Calculated properties

r2SCAN meta-GGA predicts that MgGa3ZrN5 (R3m) has an E_f of -0.97 eV/atom. r2SCAN meta-GGA predicts that B-Nb2O5 (C2/c) has an E_f of -2.89 eV/atom. In the lab, Nb2O5 (α, P2/m) shows a formation enthalpy of -1899.5 kJ/mol (298 K). PET-OMAD-S (machine-learned potential) predicts that Pb3SnS3Se (R3m) has an E_f of -0.52 eV/atom. r²SCAN+rVV10 gives RbTeCl₆ (R-3m, No. 166) an E_f of -1.11 eV/atom. r²SCAN+rVV10 predicts that Zn₂AlO₆As (Cm, No. 8) has an E_f of -2.00 eV/atom. BLYP gives Co₃CeB₂ (P6/mmm, No. 191) an E_f of -0.41 eV/atom. r2SCAN meta-GGA predicts that rubidium polyphosphate (RbPO₃) (P2₁/c, No. 14) has an E_f of -2.44 eV/atom. PET-OMAD-S (machine-learned potential) predicts that PtV₃N (C2/m, No. 12) has an E_f of -0.86 eV/atom.